First-principles data

We ran r2SCAN meta-GGA on YFe2BC [Cmcm, No. 63] and found that its average atomic basin volume of yttrium from Bader analysis is 12.7 Å3, its average atomic basin volume of iron from Bader analysis is 11.3 Å3, its average atomic basin volume of boron from Bader analysis is 11.9 Å3 and its average atomic basin volume of carbon from Bader analysis is 12.4 Å3.

We ran r2SCAN meta-GGA on Na4US5 [I4/m, No. 87] and found that its average atomic basin volume of sodium from Bader analysis is 9.1 Å3, its average atomic basin volume of uranium from Bader analysis is 17.8 Å3 and its average atomic basin volume of sulfur from Bader analysis is 33.5 Å3.